First-principles data

crystal & space group & functional & result \\
\hline
RhVO4 & Cmcm & r2SCAN meta-GGA & electron Frohlich coupling 0.668; electron polaron binding 64 meV; hole Frohlich coupling 0.654; hole polaron binding 62 meV; mean longitudinal polar phonon 93 meV \\
BaNiC$_{2}$ & Amm2 & r2SCAN meta-GGA & electron Frohlich coupling 0.879; electron polaron binding 22 meV; electron polaron mass 1.3 m_e; hole Frohlich coupling 1.21; hole polaron binding 30 meV; hole polaron mass 2.2 m_e \\
Li$_{4}$TaN$_{3}$ & Ibca & r2SCAN meta-GGA & electron Frohlich coupling 1.72; electron polaron binding 138 meV; electron polaron mass 1.7 m_e; mean longitudinal polar phonon 79 meV \\
K2AuP & Cmcm & r²SCAN+rVV10 and r²SCAN & electron Frohlich coupling 1.15; electron polaron binding 23 meV; electron polaron mass 0.37 m_e; mean longitudinal polar phonon 19 meV \\
gallium(III) antimonide (GaSb) & - & r²SCAN+rVV10 and r²SCAN & electron Frohlich coupling 0.016; electron polaron binding 0.47 meV; electron polaron mass 0.029 m_e; hole Frohlich coupling 0.049; hole polaron binding 1.4 meV; hole polaron mass 0.29 m_e \\
MgV2O6 & C2/m & r2SCAN meta-GGA & electron Frohlich coupling 4.51; electron polaron binding 355 meV; hole Frohlich coupling 4.88; hole polaron binding 389 meV; mean longitudinal polar phonon 75 meV \\
BiScO$_{4}$ & P2/c & r2SCAN meta-GGA & electron Frohlich coupling 1.21; electron polaron binding 85 meV; electron polaron mass 0.53 m_e; mean longitudinal polar phonon 69 meV \\
lithium gallium nitride (Li$_{3}$GaN$_{2}$) & Ia-3 & r2SCAN meta-GGA & electron Frohlich coupling 0.902; electron polaron binding 76 meV; electron polaron mass 0.42 m_e; hole Frohlich coupling 1.74; hole polaron binding 148 meV; hole polaron mass 1.9 m_e \\
Sr$_{3}$InRhO$_{6}$ & R-3c & r2SCAN meta-GGA & electron Frohlich coupling 1.60; electron polaron binding 84 meV; electron polaron mass 0.60 m_e; hole Frohlich coupling 4.20; hole polaron binding 228 meV \\
HgCdS$_{2}$ & Pmn2$_{1}$ & r²SCAN+rVV10 and r²SCAN & electron Frohlich coupling 0.440; electron polaron binding 12 meV; electron polaron mass 0.089 m_e; hole Frohlich coupling 1.15; hole polaron binding 32 meV; mean longitudinal polar phonon 27 meV \\
LaAlWO$_{6}$ & P312 & r2SCAN meta-GGA & electron Frohlich coupling 3.65; electron polaron binding 245 meV; electron polaron mass 3.1 m_e; mean longitudinal polar phonon 64 meV \\
AgZnAsS$_{3}$ & Cc & r2SCAN meta-GGA & electron Frohlich coupling 0.924; electron polaron binding 26 meV; electron polaron mass 0.65 m_e; hole Frohlich coupling 1.36; hole polaron binding 39 meV; hole polaron mass 1.6 m_e \\
antifluorite dipotassium telluride & - & r²SCAN+rVV10 and r²SCAN & electron Frohlich coupling 1.89; electron polaron binding 35 meV; electron polaron mass 0.44 m_e; mean longitudinal polar phonon 18 meV \\
RbLuO$_{2}$ & R-3m & r2SCAN meta-GGA & electron Frohlich coupling 2.49; electron polaron binding 150 meV; electron polaron mass 0.95 m_e; hole Frohlich coupling 4.23; hole polaron binding 259 meV; hole polaron mass 7.1 m_e \\
Ba$_{4}$Ti$_{11}$O$_{26}$ & P1 & r2SCAN meta-GGA & electron Frohlich coupling 5.55; mean longitudinal polar phonon 76 meV \\
CdBeSe$_{2}$ & Cm & r2SCAN meta-GGA & electron Frohlich coupling 0.515; electron polaron binding 17 meV; electron polaron mass 0.20 m_e; hole Frohlich coupling 0.941; hole polaron binding 32 meV; hole polaron mass 0.56 m_e \\
Ta$_{2}$NiRuSn$_{2}$ & I-42d & r2SCAN meta-GGA & electron Frohlich coupling 0.239; electron polaron binding 7.9 meV; electron polaron mass 0.71 m_e; hole Frohlich coupling 0.214; hole polaron binding 7.1 meV; hole polaron mass 0.58 m_e \\
lithium zinc orthogermanate (Li$_{2}$ZnGeO$_{4}$) & Pmn2$_{1}$ & r2SCAN meta-GGA & electron Frohlich coupling 1.44; electron polaron binding 114 meV; electron polaron mass 0.52 m_e; hole Frohlich coupling 4.80; hole polaron binding 401 meV; hole polaron mass 18 m_e \\
stannite-type CZGeS & - & r2SCAN meta-GGA & electron Frohlich coupling 0.228; electron polaron binding 8.4 meV; electron polaron mass 0.19 m_e; hole Frohlich coupling 0.448; hole polaron binding 17 meV; hole polaron mass 0.75 m_e \\
mercury amide chloride (Hg(NH$_{2}$)Cl) & Pmma & r²SCAN+rVV10 and r²SCAN & electron Frohlich coupling 3.58; electron polaron binding 79 meV; electron polaron mass 1.3 m_e; mean longitudinal polar phonon 21 meV \\
CuMg$_{30}$AlO$_{32}$ & P4/mmm & r2SCAN meta-GGA & electron Frohlich coupling 1.79; electron polaron binding 158 meV; electron polaron mass 0.53 m_e; mean longitudinal polar phonon 86 meV \\
caesium difluorophosphate (CsPO$_{2}$F$_{2}$) & Pnma & r2SCAN meta-GGA & electron Frohlich coupling 4.72; electron polaron binding 129 meV; electron polaron mass 1.8 m_e; mean longitudinal polar phonon 25 meV \\
AgAsTeO$_{6}$ & P-31c & r2SCAN meta-GGA & electron Frohlich coupling 1.45; electron polaron binding 76 meV; electron polaron mass 0.46 m_e; hole Frohlich coupling 3.43; hole polaron binding 190 meV \\
Mg2ScPN4 & Pmn21 & r2SCAN meta-GGA & electron Frohlich coupling 1.81; electron polaron binding 168 meV; electron polaron mass 2.2 m_e; hole Frohlich coupling 2.69; hole polaron binding 254 meV; mean longitudinal polar phonon 91 meV \\